According to r2SCAN, Li2TlF5 (Cmcm) has a convex hull distance ΔE_hull of 82 meV atom⁻¹, a cohesive energy of 3.74 eV atom⁻¹, a mass per unit volume of 4.86 g cm⁻³ and an E_form (SOC) of -2.517 eV atom⁻¹.

At the r2SCAN+rVV10 level, CsNaHgSe2 (Cmme) shows a convex hull distance ΔE_hull of 0.0 meV atom⁻¹, a cohesive energy of 2.61 eV atom⁻¹, a mass per unit volume of 5.27 g cm⁻³ and an E_form (SOC) of -1.011 eV atom⁻¹.